## BiCuSn (space group P6₃mc, no. 186)
HISS results
cell volume V: 149.7 Å³
number of formula units Z: 2

## Ni₂Pb₃S₅ (space group Cmmm, no. 65)
rev-vdW-DF2 results
conventional cell volume: 424.9 Å³
number of atoms in the cell: 20

## Ge₂Si₃Sn (space group Imm2, no. 44)
PET-OMat-S (machine-learned potential) results
unit cell volume (12 atoms): 285.7 Å³

## Al₃CrO₆ (space group R3, no. 146)
MACE-MPA-0 (machine-learned potential) results
unit cell volume (hexagonal axes, 30 atoms): 274.0 Å³

## ordered AlP₀.₆Sb₀.₄ (space group R3m, no. 160)
BEEF-vdW results
cell volume V (hexagonal axes): 732.3 Å³
number of atoms in the cell: 30
volume per atom: 24.41 Å³

## ZnHg4S5 (space group I-4m2)
MACE-MPA-0 (machine-learned potential) results
conventional cell volume: 511.9 Å³
number of formula units Z: 2

## AuO₂Rh (space group R3̄m, no. 166)
PBEsol results
unit cell volume (hexagonal axes, Z = 3): 149.4 Å³
volume per atom: 12.45 Å³

## Ruddlesden–Popper O₇Sr₃Ti₂ (space group I4/mmm, no. 139)
MACE-MPA-0+D3(BJ) (machine-learned potential) results
unit cell volume: 311.8 Å³
number of formula units Z: 2

## L11 silver antimony ditelluride
HSE06 results
unit-cell volume (hexagonal axes): 339.8 Å³
number of atoms in the cell: 12

## GeMn₃N₈ReZn₃ (space group R3m, no. 160)
r2SCAN results
unit cell volume (hexagonal axes, 48 atoms): 572.2 Å³

## H₂Hf₂Pd (space group I4/mmm, no. 139)
LDA results
volume of the unit cell: 118.5 Å³
number of atoms in the cell: 10

## AlN₆Sc₄Y (space group Cm, no. 8)
PBEsol results
unit cell volume: 271.9 Å³
number of atoms in the cell: 24
volume per atom: 11.33 Å³

## As₂Mn₃O₂Sr₂ (space group I4/mmm, no. 139)
PET-OMat-S (machine-learned potential) results
unit-cell volume: 351.3 Å³
number of formula units Z: 2

## C₅Ti₄W (space group R3̄m, no. 166)
r2SCAN results
unit-cell volume (hexagonal axes): 305.3 Å³
number of formula units Z: 3

## FeSeCl7 (space group P1)
r²SCAN+U+rVV10 results
cell volume (Z = 2): 478.1 Å³

## AlNi₂Rh (space group P4/mmm, no. 123)
PBEsol results
unit cell volume: 47.40 Å³
number of atoms in the cell: 4